Computed values

optPBE-vdW gives Al2BNP2 (space group Cm, monoclinic) a unit cell volume (12 atoms) of 170.8 Å³ and a volume per atom of 14.23 Å³. hybrid DFT (HSE06) predicts that TiMnIrSn (space group F-43m, cubic) has a cell volume V (Z = 4) of 236.7 Å³. DFT (r2SCAN) predicts that Na4CaMo2S6 (space group C2) has a cell volume (26 atoms) of 579.5 Å³. HSE06+D3(BJ) predicts that PtTeSeS3 (space group P1, triclinic) has a cell volume V (Z = 1) of 127.2 Å³ and a volume per atom of 21.21 Å³. optB86b-vdW gives AuLi2Zn (space group F-43m, cubic) a conventional cell volume of 235.7 Å³ and a number of atoms in the cell of 16. revTPSS predicts that Ag2BeSiSe4 (space group I-42m, tetragonal) has a volume of the conventional unit cell (Z = 2) of 356.5 Å³ and a volume per atom of 22.28 Å³. DFT (r2SCAN) gives Pb4SSeTe2 (space group R3m, rhombohedral) a cell volume V (hexagonal axes) of 839.6 Å³ and a number of formula units Z of 3. r²SCAN+rVV10 gives C10H8Au2Br6N2 (space group C2/c, monoclinic) a cell volume (Z = 4) of 1746 Å³.